Simulation summary

| Compound | Symmetry | Method | Remark | Result |
|---|---|---|---|---|
| TlFePuO6 | P-31c, trigonal | DFT (r2SCAN) | - | unit cell volume 233.1 Å³; number of formula units Z 2 |
| HfRuRh2In2 | P4mm, tetragonal | DFT-PBEsol | - | unit cell volume 98.22 Å³; number of formula units Z 1 |
| Ba2RuZn4 | I4/mmm, tetragonal | DFT (r2SCAN) | - | unit cell volume 404.5 Å³; number of atoms in the cell 14 |
| TiV | P4/nmm, tetragonal | r²SCAN+D3(BJ) | - | unit cell volume (4 atoms) 59.63 Å³ |
| Cd2Al2O5 | R3m, rhombohedral | DFT (r2SCAN) | - | unit cell volume (hexagonal axes, 27 atoms) 317.1 Å³ |
| Y2CBr2 | C2/m, monoclinic | PET-MAD-S 1.6+D3(BJ) (machine-learned potential) | - | unit cell volume 236.4 Å³; number of atoms in the cell 10; volume per atom 23.64 Å³ |
| PtTe2 | P-3m1 | r²SCAN+D4 | - | unit cell volume 75.45 Å³; number of formula units Z 1 |
| ordered Hf0.25Zr0.75Se2 | C2/m, monoclinic | PET-OMAD-S (machine-learned potential) | - | unit cell volume (24 atoms) 597.1 Å³ |
| MgGePAs | R3m, rhombohedral | DFT-PBE | - | unit cell volume (hexagonal axes, Z = 3) 294.3 Å³ |
| Zr4CoPd | P4/mcc | r²SCAN+rVV10 | - | unit cell volume (Z = 2) 228.2 Å³; volume per atom 19.02 Å³ |
| GaC2N | P2221, orthorhombic | SevenNet-0 (machine-learned potential) | doubtful: it relaxed to a cell whose proportions differ from the given one's by over 8% | unit cell volume (8 atoms) 66.17 Å³ |
| ScTa3N4 | Pm-3m, cubic | DFT (r2SCAN) | - | unit cell volume 85.20 Å³; number of atoms in the cell 8 |
| Ag3Sn | Pm-3m, cubic | r²SCAN+rVV10 | - | unit cell volume 74.00 Å³; number of formula units Z 1 |
| Na2AuNbO2 | P-6m2 | DFT (r2SCAN) | - | unit cell volume (Z = 1) 82.02 Å³ |
| Pt2BrCl3 | Cmc21, orthorhombic | hybrid DFT (HSE06) | - | unit cell volume 748.3 Å³; number of formula units Z 4 |
| titanium dioxide | C2/c, monoclinic | DFT (r2SCAN) | - | unit cell volume (48 atoms) 774.0 Å³ |